crystal; symmetry; method; remark; result
Ni2ZrIn; Pmma; r2SCAN; -; "plasma energy ħω_p 3.65 eV; Fermi-surface rms average of vF 4.14 ×10⁵ m/s; bulk resistivity × electron mean free path 16.3 ×10⁻¹⁶ Ω m²; ħω_p,min 2.45 eV; ħω_p (max) 4.81 eV; resistivity–mean free path product along the best axis 9.26 ×10⁻¹⁶ Ω m²"
monoclinic Re4Si7; No. 8; r²SCAN+SOC; The undoped crystal's own electrons and holes change the coefficient by 10 μV/K or more up to 10¹⁹ per cm³ at 300 K, up to 10²⁰ at 600 K and up to 10²⁰ at 900 K, and the second set's often at heavier doping and lower temperature too. Those values, of which some even have their sign reversed, hang on the overlap, and on giving electrons and holes the same relaxation time. HSE06 gives these bands a gap of 0.25 eV; "intrinsic thermopower along the most conductive direction at room temperature 83 μV/K; intrinsic thermopower along the most conductive direction at 600 K 72 μV/K; intrinsic thermopower along the most conductive direction at 900 K 87 μV/K; intrinsic thermopower along the second most conductive direction at room temperature 92 μV/K; intrinsic thermopower along the second most conductive direction at 600 K 93 μV/K; intrinsic thermopower along the second most conductive direction at 900 K 57 μV/K"
monoclinic Sr2Ir2Si; No. 15; r2SCAN; -; "modulus of rigidity 35.4 GPa; E-modulus 94.2 GPa; negative ratio of transverse to axial strain 0.33; ρ_calc 8.76 g/cm³; bulk modulus 89.9 GPa; AU 0.40"
monoclinic C9H5ClINO; No. 14; r²SCAN+rVV10; -; "oxygen electric field gradient (Vzz) 17.3 ×10²¹ V/m²; EFG asymmetry parameter η at the O site 0.34; O quadrupolar coupling magnitude 10.7 MHz; highest-frequency O NQR line 3.15 MHz; nitrogen electric field gradient (Vzz) 11.6 ×10²¹ V/m²; EFG asymmetry parameter η at the N site 0.53"